CuSe2 [#1] by HSE -> theoretical minimum direct energy gap 0.68 eV, theoretical energy gap including spin-orbit interaction 0.50 eV [expt.: CuSe2 (phase not stated): band gap = 0 eV (a metal, no gap)]
NaPb2CeTe4 [P2/m] by HSE -> theoretical minimum direct energy gap 1.75 eV
Ba3CdO9Ta2 [#164] by GW (G0W0@r²SCAN) -> theoretical minimum direct energy gap 5.73 eV, Z factor at the valence band edge 0.77, Z factor at the conduction band edge 0.81, theoretical energy gap including spin-orbit interaction 5.41 eV, theoretical Eg^dir (with SOC) 5.56 eV
CdGeAsP [Cc] by HSE -> theoretical minimum direct energy gap 1.03 eV, theoretical energy gap including spin-orbit interaction 1.01 eV